When NiGe (C2/m) is calculated with r²SCAN, the electrons per atom (filled shells, Ni 3d) is 8.9, the band centre from the Fermi level (filled shells, Ni 3d) is -2.46 eV, the electrons per atom (filled shells, Ge 4s) is 1.5, the band centre from the Fermi level (filled shells, Ge 4s) is -9.35 eV, the electrons per atom (filled shells, Ge 4p) is 2.8 and the band centre from the Fermi level (filled shells, Ge 4p) is -4.39 eV.